Computed values

PBEsol predicts that tetragonal Ga3Zr5 in I4/mcm has a unit cell volume (Z = 4) of 619.1 Å³.

r2SCAN gives orthorhombic TiHf2O5 in Cmc2_1 a unit cell volume of 437.0 Å³, a number of atoms in the cell of 32 and a volume per atom of 13.66 Å³.

HSE06 predicts that trigonal ordered Ga0.75Al0.25P0.5Sb0.5 in P3m1 has a unit-cell volume (8 atoms) of 196.7 Å³ and a volume per atom of 24.59 Å³.

r2SCAN+rVV10 predicts that Zn5Te4Se in Imm2 has a volume of the conventional unit cell (20 atoms) of 538.0 Å³.

r2SCAN predicts that melilite-type Be2Y2SiO7 has a unit cell volume (Z = 2) of 252.2 Å³.

PET-OMat-S (machine-learned potential) predicts that CoAuCu in P3m1 has a conventional cell volume (Z = 1) of 41.79 Å³.

r2SCAN predicts that PtIn2 in Fm-3m has a cell volume (12 atoms) of 262.6 Å³.

r2SCAN predicts that SrMgSi2 in Pnma has a unit-cell volume of 728.3 Å³ and a number of atoms in the cell of 32.

r2SCAN+rVV10 predicts that orthorhombic VAg5S4Cl2 in Amm2 has a unit cell volume of 508.6 Å³ and a number of atoms in the cell of 24.

PBEsol predicts that rhombohedral VLiTe2 in R-3m has a unit-cell volume (hexagonal axes, Z = 3) of 270.7 Å³ and a volume per atom of 22.56 Å³.

r2SCAN gives orthorhombic CoLa2N3 in Immm a cell volume of 177.3 Å³ and a number of atoms in the cell of 12.

r2SCAN gives orthorhombic Au8Si3 in Ibam a unit cell volume of 785.0 Å³, a number of atoms in the cell of 44 and a volume per atom of 17.84 Å³.

HSEsol predicts that hexagonal IrPtBa2Sb2 in P-6m2 has a unit cell volume (Z = 1) of 171.0 Å³ and a volume per atom of 28.50 Å³.

HSEsol gives tetragonal Mg2CuPt2MnTi2 in P-4m2 a unit cell volume (Z = 1) of 114.1 Å³.

PBEsol gives monoclinic ordered Mg0.25Cd0.5Hg0.25Te in P2/m a volume of the conventional unit cell of 215.0 Å³ and a number of atoms in the cell of 8.

r2SCAN predicts that cubic VCsN2 in Fd-3m has a conventional cell volume (32 atoms) of 577.9 Å³ and a volume per atom of 18.06 Å³.

r2SCAN predicts that Cd4SnSiO8 in F-43m has a cell volume V (56 atoms) of 716.9 Å³.

PBE gives HfSiO4 in I41/amd a volume of the unit cell of 263.3 Å³ and a number of atoms in the cell of 24.

r2SCAN gives orthorhombic Pd4TiSc3 in Fmmm a conventional cell volume (32 atoms) of 558.3 Å³ and a volume per atom of 17.45 Å³.

PBEsol gives CsRhSe2 in P-3m1 a unit cell volume of 100.0 Å³ and a number of atoms in the cell of 4.

r2SCAN predicts that CsCoF3 in R-3m has a volume of the unit cell (hexagonal axes) of 744.3 Å³, a number of formula units Z of 9 and a volume per atom of 16.54 Å³.

AM05 predicts that orthorhombic zinc germanium phosphide in Fdd2 has a unit cell volume (32 atoms) of 636.2 Å³.

HSE06 predicts that tetragonal NbKSi2O7 in P4bm has a volume of the conventional unit cell (Z = 4) of 627.9 Å³.

MS2 predicts that cubic Ir3Ge in Pm-3m has a conventional cell volume of 56.36 Å³, a number of formula units Z of 1 and a volume per atom of 14.09 Å³.